Computed values

Q: What does r2SCAN give for Ti2Pt2GaSb (I-42d) (calculated at 600 K)?
A: The cubic anharmonicity of the forces at classical thermal amplitudes as a percentage of the harmonic term is 21, the percentage of the inverse lifetime of heat-carrying phonons due to four-phonon collisions is 7 and the coherence contribution to lattice thermal conductivity in percent is 4.

Task: estimate the r2SCAN result for kappa-phase Zr9Mo4O3 (calculated at 600 K).
Answer: cubic anharmonicity of the forces at classical thermal amplitudes as a percentage of the harmonic term 17, percentage of the inverse lifetime of heat-carrying phonons due to four-phonon collisions 4 and coherence contribution to lattice thermal conductivity in percent 8

Task: estimate the r2SCAN result for Zn2TeO5 (C2/c) (calculated at 300 K).
Answer: cubic anharmonicity of the forces at classical thermal amplitudes as a percentage of the harmonic term 14, percentage of the inverse lifetime of heat-carrying phonons due to four-phonon collisions 16 and coherence contribution to lattice thermal conductivity in percent 14

Task: estimate the r2SCAN+rVV10 result for HgCdTeSe (R3m) (calculated at 300 K).
Answer: cubic anharmonicity of the forces at classical thermal amplitudes as a percentage of the harmonic term 26, percentage of the inverse lifetime of heat-carrying phonons due to four-phonon collisions 44 and coherence contribution to lattice thermal conductivity in percent 8

Q: What does r2SCAN+U give for 4H-BaSrMn2O6 (calculated at 600 K)?
A: The cubic anharmonicity of the forces at classical thermal amplitudes as a percentage of the harmonic term is 21, the percentage of the inverse lifetime of heat-carrying phonons due to four-phonon collisions is 22 and the coherence contribution to lattice thermal conductivity in percent is 23.

Q: What does r2SCAN give for calcium ferrite-type MgAl2O4 (calculated at 300 K)?
A: The cubic anharmonicity of the forces at classical thermal amplitudes as a percentage of the harmonic term is 11, the percentage of the inverse lifetime of heat-carrying phonons due to four-phonon collisions is 10 and the coherence contribution to lattice thermal conductivity in percent is 11.

Task: estimate the r2SCAN result for Ba2Pt3O8 (R-3m) (at 300 K).
Answer: cubic anharmonicity of the forces at classical thermal amplitudes as a percentage of the harmonic term 14, percentage of the inverse lifetime of heat-carrying phonons due to four-phonon collisions 3 and coherence contribution to lattice thermal conductivity in percent 2

Q: What does r2SCAN give for MgZnHfO4 (Imma) (calculated at 300 K)?
A: The cubic anharmonicity of the forces at classical thermal amplitudes as a percentage of the harmonic term is 17, the percentage of the inverse lifetime of heat-carrying phonons due to four-phonon collisions is 4 and the coherence contribution to lattice thermal conductivity in percent is 3.